[DFT-r2SCAN] BiMg2VO6 (Cmcm, No. 63) (remark: has imaginary modes): static dielectric constant ε0 = 12.9
[DFT-PBEsol] BaSrSe2O6 (R-3), +1% uniaxial strain along [1-100]: static dielectric constant ε0 = 11.4
[r2SCAN and r2SCAN+rVV10] Ba3Ag2S4 (C2/m, No. 12): static dielectric constant ε0 = 15.0
[PBE0] ErBO3 (erbium borate) (P-1, No. 2): static dielectric constant ε0 = 12.6
[DFT-r2SCAN] MgCdGe2P3As (P1, No. 1), +4.5% uniaxial deformation along [010]: static dielectric constant ε0 = 12.7
[DFT-PBEsol] InAl3O6 (R-3, No. 148): static dielectric constant ε0 = 10.5
[DFT-r2SCAN] Mg(ClO4)2 (P21/c): static dielectric constant ε0 = 4.5
[r2SCAN and PBEsol+U] ZnAlCrS4 (Imma, No. 74): static dielectric constant ε0 = 11.6